Calculated properties

| Crystal | Theory | Remark | Result | measured |
|---|---|---|---|---|
| Ge (100) (Fd3̄m)/Ba₂CaWO₆ (001) (I4/m) interface | r2SCAN+rVV10 with HSE06 band edges | - | Ev(Ge) - Ev(Ba₂CaWO₆) 3.49 eV; Ec(Ge) - Ec(Ba₂CaWO₆) -0.0850 eV | - |
| R-3c Al2O3(0001) on F-43m InSb(111)A | r2SCAN+rVV10 with HSE06 band edges | - | Ev(Al₂O₃) - Ev(InSb) -2.55 eV; Ec(Al₂O₃) - Ec(InSb) 5.56 eV | - |
| P-4m2 InGaAs2(100) [zincblende (110)] on Cmcm MgTi2O5(001) | r2SCAN+rVV10 with HSE06 band edges | - | Ev(InGaAs₂) - Ev(MgTi₂O₅) 2.80 eV; Ec(InGaAs₂) - Ec(MgTi₂O₅) -1.09 eV | - |
| AgGaS₂ (103) (I4̄2d)/AgAlS₂ (103) (I4̄2d) interface, coincidence cell 4 | HSE06 hybrid DFT | not checked against measurements | Ev(AgGaS₂) - Ev(AgAlS₂) 0.27 eV; Ec(AgGaS₂) - Ec(AgAlS₂) -0.64 eV | - |
| BaMg₂As₂ (0001) (P3̄m1)/MgAl₂C₂ (0001) (P3̄m1) interface | r2SCAN+rVV10 with HSE06 band edges | - | Ev(BaMg₂As₂) - Ev(MgAl₂C₂) -0.162 eV; Ec(BaMg₂As₂) - Ec(MgAl₂C₂) -1.11 eV | - |
| XeF₂ (211) (I4/mmm)/V₂O₅ (001) (P2₁/m) interface | r2SCAN+rVV10 with HSE06 band edges | - | Ev(XeF₂) - Ev(V₂O₅) 1.64 eV; Ec(XeF₂) - Ec(V₂O₅) 2.69 eV | - |
| Sb₂Te₂Se (0001) (R3̄m)/Bi₂GeTe₄ (0001) (R3̄m) interface | r2SCAN+rVV10 with HSE06 band edges | - | Ev(Sb₂Te₂Se) - Ev(Bi₂GeTe₄) 0.338 eV; Ec(Sb₂Te₂Se) - Ec(Bi₂GeTe₄) 0.201 eV | - |
| CdTe (100) (F4̄3m)/AgInTe₂ (001) (I4̄2d) interface, coincidence cell 2 | HSE06 hybrid DFT | not checked against measurements | Ev(CdTe) - Ev(AgInTe₂) -0.39 eV; Ec(CdTe) - Ec(AgInTe₂) 0.11 eV | - |
| TlCl (110) (Pm3̄m)/BN (110) (F4̄3m) interface | r2SCAN+rVV10 with HSE06 band edges | - | Ev(TlCl) - Ev(BN) 1.02 eV; Ec(TlCl) - Ec(BN) -2.50 eV | - |
| KBr (100) (Fm3̄m)/YNiBi (100) (F4̄3m) interface | r2SCAN+rVV10 with HSE06 band edges | - | Ev(KBr) - Ev(YNiBi) -5.04 eV; Ec(KBr) - Ec(YNiBi) 0.259 eV | - |
| MgS (100) (Fm3̄m)/SrO₂ (001) (I4/mmm) interface | r2SCAN+rVV10 with HSE06 band edges | - | Ev(MgS) - Ev(SrO₂) 1.22 eV; Ec(MgS) - Ec(SrO₂) 0.353 eV | - |
| RbSmS₂ (101̄4) (R3̄m)/BiNbO₄ (100) (Pnna) interface | r2SCAN+rVV10 with HSE06 band edges | 4f levels left out | Ev(RbSmS₂) - Ev(BiNbO₄) 1.64 eV | - |
| P-3m1 La2O3(0001) on P63/mmc InGaO3(0001) | r2SCAN+rVV10 with HSE06 band edges | - | Ev(La₂O₃) - Ev(InGaO₃) 2.02 eV; Ec(La₂O₃) - Ec(InGaO₃) 4.00 eV | - |
| GaP (110) (F4̄3m)/AlGaAs₂ (100) (P4̄m2) [zincblende (110)] interface, coincidence cell 3 | r2SCAN+rVV10 with dielectric-dependent hybrid r2SCAN band edges | this method missed its lab check | Ev(GaP) - Ev(AlGaAs₂) -0.18 eV; Ec(GaP) - Ec(AlGaAs₂) 0.27 eV | - |
| C (100) (Fd3̄m)/ZnWO₄ (110) (P2/c) interface | r2SCAN+rVV10 with HSE06 band edges | - | Ev(C) - Ev(ZnWO₄) 2.30 eV; Ec(C) - Ec(ZnWO₄) 3.26 eV | - |
| Sr₃SiO₅ (110) (P4/ncc)/MoS₂ (0001) (R3m) interface | r2SCAN+rVV10 with HSE06 band edges | - | Ev(Sr₃SiO₅) - Ev(MoS₂) 0.09 eV; Ec(Sr₃SiO₅) - Ec(MoS₂) 4.30 eV | - |
| Sb₂Te₂Se (0001) (R3̄m)/InTaO₄ (010) (P2/c) interface | r2SCAN+rVV10 with HSE06 band edges | - | Ev(Sb₂Te₂Se) - Ev(InTaO₄) 2.90 eV; Ec(Sb₂Te₂Se) - Ec(InTaO₄) -2.25 eV | - |
| LaLuO₃ (100) (Pnma)/Si₃Ge (210) (P4̄m2) [diamond structure (310)] interface | r2SCAN+rVV10 with HSE06 band edges | - | Ev(LaLuO₃) - Ev(Si₃Ge) -4.01 eV; Ec(LaLuO₃) - Ec(Si₃Ge) 1.72 eV | - |
| Cu₂MgSiS₄ (010) (Pmn2₁)/NaInSe₂ (011̄2) (R3̄m) interface | r2SCAN+rVV10 with HSE06 band edges | - | Ev(Cu₂MgSiS₄) - Ev(NaInSe₂) 1.01 eV; Ec(Cu₂MgSiS₄) - Ec(NaInSe₂) 2.34 eV | - |
| AlAs (110) (F4̄3m)/Ga₂O₃ (100) (C2/m) interface | r2SCAN+rVV10 with HSE06 band edges | - | Ev(AlAs) - Ev(Ga₂O₃) 2.89 eV; Ec(AlAs) - Ec(Ga₂O₃) 0.701 eV | - |
| F-43m ZnSe(110) on I-42d CuGaSe2(110) | r2SCAN+rVV10 | - | Ev(ZnSe) - Ev(CuGaSe₂) -0.95 eV | the interface of ZnSe with CuGaSe2 (chalcopyrite): valence band offset = 0.6 eV (in size, XPS) |
| C (110) (Fd3̄m)/InAs (110) (F4̄3m) interface | r2SCAN+rVV10 with HSE06 band edges | - | Ev(C) - Ev(InAs) 0.27 eV; Ec(C) - Ec(InAs) 5.28 eV | - |
| GaP (110) (F4̄3m)/ZnSe (110) (F4̄3m) interface | r2SCAN+rVV10 | - | Ev(GaP) - Ev(ZnSe) 0.29 eV | - |
| F-43m BN(110) on P21/c As2Se3(010) | r2SCAN+rVV10 with HSE06 band edges | - | Ev(BN) - Ev(As₂Se₃) -1.96 eV; Ec(BN) - Ec(As₂Se₃) 1.87 eV | - |